Simulation summary

Formula  Symmetry  System  Method  Remark  Result
GeSiC2  P-6m2  -0.5% uniaxial strain along [11-20]  rev-vdW-DF2  -  lowest zone-centre optic mode frequency (negative when imaginary) 43.40 cm-1
AuAlSe₂  I-42m  -  r²SCAN+rVV10  -  calculated lowest direct bandgap including spin-orbit interaction 2.06 eV
LaY₃O₆  C2  substitutional zirconium on the yttrium site, Wyckoff position 4c at (0.03, 0.28, 0.78), growth conditions giving the defect its lowest formation energy  r²SCAN with HSE06 band edges  -  defect formation energy at mid-gap -1.34 eV
Sr3Sc4O9  R3  -  HSE06 with spin-orbit coupling where it matters, over all directions  -  electron effective mass 0.81 m_e
CrMn2Pt  P4/mmm  -  r2SCAN meta-GGA  -  ρλ product along the least favorable axis 19.7 ×10⁻¹⁶ Ω m²; spin polarization of the current -31 %
BaSi₇P₁₀  P1  vacancy on the phosphorus sublattice, at (0.54, 0.17, 0.91), Wyckoff 1a  r²SCAN with HSE06 band edges  -  E(0/+) - E_VBM 0.74 eV; E_CBM - E(0/+) 0.64 eV; E(-/0) - E_VBM 1.14 eV; E_CBM - E(-/0) 0.24 eV
AgCdSeF  P4/nmm  -  PET-MAD-S 1.6 (machine-learned potential)  -  formation energy -1.1 eV atom⁻¹
MgCdSi₂As₄  I-4  interstitial hydrogen atom, growth conditions giving the lowest defect formation energy  r²SCAN with HSE06 band edges  -  formation energy E_f of the defect with charge +1 for a Fermi level at the top of the valence band 0.77 eV; formation energy E_f of the defect with charge -1 for a Fermi level at the top of the valence band 2.78 eV
PbGaO(BO₃)  Pnma  -  r2SCAN meta-GGA  -  closest B–O contact distance 1.38 Å; closest Ga–O contact distance 1.89 Å; closest Pb–O contact distance 2.34 Å
La7Ni16  I-42m  -  GGA-PBEsol  -  formation energy -0.3 eV atom⁻¹
Dion–Jacobson CsNdTa₂O₇  P4/mmm  -  r2SCAN meta-GGA  -  effective hole mass parallel to the ab plane 1.9 m_e; c-axis hole effective mass 33 m_e
BaZn(SeO₄)₂  R-3  -  r2SCAN meta-GGA  -  B/G 1.81; longitudinal elastic wave velocity (vl) 4.37 km/s; shear sound velocity 2.46 km/s; mean sound speed 2.74 km/s; TD 341 K; minimum lattice thermal conductivity 0.90 W/mK
La₂YS₃  I4/mmm  -  r2SCAN meta-GGA  -  formation energy -2.4 eV atom⁻¹
CrFeNi₂  P4/mmm  -  r2SCAN meta-GGA  -  modulus of rigidity 94.3 GPa; elastic modulus (E) 240 GPa; Poisson coefficient 0.27; calculated density 8.19 g/cm³; bulk modulus 175 GPa; universal anisotropy 1.2
CoPt₅Ni₄  P4/mmm  -  HSE06 hybrid DFT  doubtful  formation energy -0.4 eV atom⁻¹
Ca₃Ga₃SbSi₂O₁₄  P321  -  r2SCAN meta-GGA  -  mean Bader atomic volume of calcium 12.5 Å^3; mean Bader atomic volume of gallium 7.9 Å^3; mean Bader atomic volume of antimony 8.8 Å^3; mean Bader atomic volume of silicon 2.9 Å^3; mean Bader atomic volume of oxygen 14.9 Å^3